Compound	Space group	Case	Theory	Remark	Result
ZnO	P63mc	-	GGA-PBEsol	doubtful: two programs disagree under PBEsol	lowest ω_opt(Γ) (< 0 if imaginary) 64.24 cm^-1
La4Zr3O12	No. 1	lanthanum self-interstitial (La_i)	HSE	-	trap level Et − Ev (3+/2+) 4.18 eV; trap depth Ec − Et (3+/2+) 1.29 eV; trap level Et − Ev (2+/+) 4.55 eV; trap depth Ec − Et (2+/+) 0.93 eV